First-principles data

1. cadmium beryllium telluride CdBe4Te5 in Pmn21: r2SCAN cell volume V 990.8 Å³, number of formula units Z 4
2. lithium mercury thallium selenide LiHg2TlSe4 in I-42m: LDA cell volume V (Z = 2) 429.7 Å³, volume per atom 26.85 Å³
3. C8H7BrO2Ru in P-1: rVV10 cell volume V 449.2 Å³, number of formula units Z 2
4. yttrium mercury selenide Y3HgSe2 in Immm: r2SCAN cell volume V 305.0 Å³, number of atoms in the cell 12
5. titanium ruthenium phosphide TiRu6P4 in P-6m2: MS-B86bl cell volume V 147.2 Å³, number of atoms in the cell 11, volume per atom 13.39 Å³
6. zinc-blende TlP: r2SCAN cell volume V (8 atoms) 220.9 Å³, volume per atom 27.61 Å³
7. 4H-ZnS: r2SCAN cell volume V (8 atoms) 156.7 Å³
8. MnV2O4 in Fd-3m: r2SCAN cell volume V (56 atoms) 607.9 Å³